With DFT (r2SCAN), we obtain for the barium copper sulfide BaCu4S4 (space group I4/m) a wavelength (dip in reflectance) of 640 nm and a reflectance (dip in reflectance) of 6 %.

With DFT (r2SCAN), we obtain for the palladium germanide Pd2Ge (space group I4/mmm) a wavelength (dip in reflectance) of 400 nm and a reflectance (dip in reflectance) of 40 %.

With DFT (r2SCAN), we obtain for intermetallic ZrCu3Zn2 (space group P6_3/mmc) a wavelength (dip in reflectance) of 400 nm and a reflectance (dip in reflectance) of 43 %.

Calculations on intermetallic La3Pd2Cu3 (space group Cmcm) with DFT (r2SCAN) yield a wavelength (dip in reflectance) of 510 nm and a reflectance (dip in reflectance) of 41 %.

Calculations on intermetallic NbFe4Zn (space group F-43m) with DFT (r2SCAN) yield a wavelength (dip in reflectance) of 440 nm and a reflectance (dip in reflectance) of 52 %.

With DFT (r2SCAN), we obtain for Yb4As2O (space group I4/mmm) a wavelength (dip in reflectance) of 580 nm and a reflectance (dip in reflectance) of 21 %.

Calculations on intermetallic Ba2AuSn3 (space group Fmmm) with DFT (r2SCAN) yield a wavelength (dip in reflectance) of 460 nm and a reflectance (dip in reflectance) of 39 %.

Calculations on intermetallic MgIn4Bi2 (space group Cmmm) with r2SCAN+rVV10 yield a wavelength (dip in reflectance) of 450 nm and a reflectance (dip in reflectance) of 66 %.